According to r²SCAN, double perovskite Cs₂NaInF₆ has a volume of the unit cell (Z = 4) of 702.0 Å³.
At the GGA-PBEsol level, HgZnTe₂ (R3̄m) shows a volume of the unit cell (hexagonal axes) of 298.6 Å³ and a number of formula units Z of 3.
At the GGA-PBEsol level, CuAu-ordered Ga₂SbAs (P4̄m2) shows a volume of the unit cell of 104.9 Å³ and a number of formula units Z of 1.
At the GGA-PBEsol level, V₂GeN (P6₃/mmc) shows a volume of the unit cell (Z = 2) of 90.88 Å³ and a volume per atom of 11.36 Å³.
At the GGA-PBEsol level, Li₂TiTa (Pmm2) shows a volume of the unit cell (Z = 1) of 66.87 Å³ and a volume per atom of 16.72 Å³.
At the r²SCAN level, Ga7NAs6 (I-4m2) shows a volume of the unit cell of 581.6 Å³, a number of formula units Z of 2 and a volume per atom of 20.77 Å³.
According to r²SCAN, ordered In₀.₈Ga₀.₂Sb (Imm2) has a volume of the unit cell (20 atoms) of 678.0 Å³ and a volume per atom of 33.90 Å³.
At the GGA-PBEsol level, ErReAg₄ (F4̄3m) shows a volume of the unit cell of 431.1 Å³ and a number of atoms in the cell of 24.